| Formula | Space group | Theory | Unit cell volume (Z = 1) [Å³] |
|---|---|---|---|
| trigonal SbB₅N₆ | P3m1 | GFN1-xTB (tight binding) | 88.84 |